Calculated properties

When Co5Pd10B (I4) is calculated with r2SCAN, the unit cell volume is 433.9 Å³ and the number of formula units Z is 2.
We ran PBE on NbGa2 (P6/mmm) and found that its unit cell volume is 48.76 Å³ and its number of formula units Z is 1.
We ran PET-OMat-S (machine-learned potential) on Ta3NbRu6 (Amm2) and found that its unit cell volume (20 atoms) is 318.1 Å³.
We ran r2SCAN+rVV10 on C11H17NO4 (Cc) and found that its unit cell volume is 1144 Å³ and its number of formula units Z is 4.
When K2CuBr2Cl2 (Fmmm) is calculated with r2SCAN+U+rVV10, the cell volume V is 833.0 Å³ and the number of atoms in the cell is 28.
We ran PBEsol on La2SiGeO7 (Cm) and found that its conventional cell volume is 332.1 Å³ and its number of atoms in the cell is 22.
When ZrGe2O6 (P-31m) is calculated with PBE, the unit-cell volume is 97.11 Å³ and the number of atoms in the cell is 9.
We ran TM on MgSn3N4 (Pm-3m) and found that its volume of the unit cell is 101.8 Å³, its number of atoms in the cell is 8 and its volume per atom is 12.72 Å³.
When B-type Y2O3 is calculated with r2SCAN, the cell volume V (Z = 6) is 412.5 Å³ and the volume per atom is 13.75 Å³.
We ran HSE06 on Ge9C (I-4) and found that its unit cell volume (Z = 2) is 403.3 Å³ and its volume per atom is 20.16 Å³.
We ran PBEsol on Nb3Ru2Mo2 (R-3m) and found that its volume of the unit cell (hexagonal axes) is 327.4 Å³ and its number of atoms in the cell is 21.
When Mn5Si3-type Y5Si3 is calculated with BEEF-vdW, the cell volume is 392.6 Å³, the number of formula units Z is 2 and the volume per atom is 24.54 Å³.
When Cs4InSn2Bi (C2/c) is calculated with r2SCAN, the unit cell volume (Z = 8) is 3061 Å³ and the volume per atom is 47.83 Å³.
We ran rVV10 on BCl (P42/nmc) and found that its unit-cell volume is 334.7 Å³ and its number of formula units Z is 8.
We ran MACE-MPA-0 (machine-learned potential) on PtPdAu2 (P2/m) and found that its unit cell volume (Z = 3) is 199.7 Å³.
We ran r2SCAN on YLu2Cu3 (P4/mmm) and found that its unit-cell volume (6 atoms) is 117.8 Å³.
We ran PBE on Si2CN4 (Aea2) and found that its cell volume V is 379.1 Å³ and its number of atoms in the cell is 28.
When Pt4SiGe3 (Pm) is calculated with r2SCAN+SOC, the volume of the unit cell is 128.5 Å³ and the number of atoms in the cell is 8.
When CsRbSn2O3 (R-3m) is calculated with HSE06+D3, the cell volume V (hexagonal axes, 21 atoms) is 494.3 Å³ and the volume per atom is 23.54 Å³.
We ran r2SCAN on Pd4In3Ga (P31) and found that its unit cell volume is 411.8 Å³ and its number of formula units Z is 3.
When MgCdS2 (P-4m2) is calculated with r2SCAN, the unit cell volume is 95.92 Å³ and the number of atoms in the cell is 4.
When LaSH (P-6m2) is calculated with LDA, the unit-cell volume is 51.81 Å³ and the number of formula units Z is 1.
When BaAg2Sn2 (I4/mmm) is calculated with WC, the unit-cell volume is 263.1 Å³, the number of atoms in the cell is 10 and the volume per atom is 26.31 Å³.
When rock-salt NbC is calculated with SCAN, the unit cell volume (Z = 4) is 89.20 Å³.